DFT results

1. Ba$_{4}$Pt$_{2}$ZnCuSb$_{4}$ [Imm2]: MACE-MPA-0 (machine-learned potential) cell volume per atom 30.4 A^3/atom
2. AlPoBr [P2$_{1}$/c]: r2SCAN+rVV10 shifted to the HSE06 gap lowest photon energy with direct absorption coefficient α$_{dir}$ ≥ 1 μm⁻¹ 3.14 eV, theoretical absorption threshold measured from the band-gap energy 0.08 eV, lowest photon energy with direct absorption coefficient α$_{dir}$ ≥ 10 μm⁻¹ 3.52 eV, 589 nm absorption coefficient due to k-conserving transitions 0.00 per μm, theoretical maximum power conversion efficiency of a 0.5 μm thick solar cell from direct absorption 3.2 %
3. NiZnGa$_{2}$ [Cmcm]: r2SCAN density of states at the Fermi level 0.24 per eV per atom
4. Ba$_{4}$PaIr$_{3}$O$_{12}$ [R$\bar{3}$m]: r2SCAN cell volume per atom 14.7 A^3/atom
5. Ac$_{2}$In(SH)S$_{4}$ [Cmc2$_{1}$]: r2SCAN unsigned quadrupole coupling constant (QCC) of H 0.150 MHz, highest nuclear quadrupole resonance frequency of hydrogen 0.113 MHz
6. Y$_{4}$NO$_{3}$ [Pm$\bar{3}$m]: optB86b-vdW enthalpy of formation -2.86 eV/atom
7. SnPt$_{4}$SSe$_{9}$ [P3m1]: HSE06 (remark: doubtful: it includes the strain energy of another functional's geometry) enthalpy of formation -0.46 eV/atom
8. HoPS [Pnma]: r2SCAN Frohlich constant for electrons 0.508, electron polaron stabilization energy 15 meV, average LO phonon energy 29 meV
9. Na2ZnGe [Cmcm]: HSE06 + spin-orbit coupling undoped electrical conductivity over relaxation time along the a axis at 300 K 4.2 ×10¹⁸ per Ω m s, undoped electrical conductivity over relaxation time along the a axis at 600 K 6.4 ×10¹⁸ per Ω m s, undoped electrical conductivity over relaxation time along the a axis at 900 K 9.0 ×10¹⁸ per Ω m s, conductivity-to-relaxation-time ratio (undoped, b direction, 300 K) 1.3 ×10¹⁸ per Ω m s, conductivity-to-relaxation-time ratio (undoped, b direction, 600 K) 2.0 ×10¹⁸ per Ω m s, conductivity-to-relaxation-time ratio (undoped, b direction, 900 K) 3.0 ×10¹⁸ per Ω m s
10. 4H-SiC [P63mc], Si vacancy, site 2a at 0 0 0, in the growth that favours it most: r2SCAN with HSE06 band edges defect formation energy at mid-gap 6.27 eV
11. Nb2Mn3Si [P63/mmc]: r2SCAN (ρλ)_max (worst transport axis) 16.4 ×10⁻¹⁶ Ω m²
12. SnWO$_{4}$ [P$\bar{1}$]: the Bethe-Salpeter equation (on r2SCAN's bands) BSE binding energy of the lowest singlet exciton 0.450 eV, energy of the first bright exciton relative to the lowest singlet exciton 0.000 meV, energy of the first non-dark singlet exciton relative to the lowest singlet 0.000 meV, total oscillator strength of the lowest bright exciton 1.65 per nm³, first bright exciton's oscillator strength in its most strongly absorbed polarisation 5.0 per nm³, singlet–triplet energy gap ΔE$_{ST}$ 105.1 meV
13. Sr$_{2}$Cu$_{12}$Zn$_{5}$ [R$\bar{3}$m]: r2SCAN cell volume per atom 14.8 A^3/atom
14. BiClTe/SnSe$_{2}$ bilayer: r2SCAN+rVV10 E$_{bind}$ 12.0 meV/Å², d$_{interlayer}$ 3.60 Å, interfacial dipole step ΔV -0.0848 eV
15. MgPbP$_{2}$ [I$\bar{4}$2d]: r2SCAN theoretical VBM–CBM gap 0.75 eV
16. MgSn$_{2}$ [R$\bar{3}$m]: r2SCAN spectral extent of optical hyperbolicity 0.00 eV, average interband dielectric loss factor ε″ over the 800–2500 nm band 19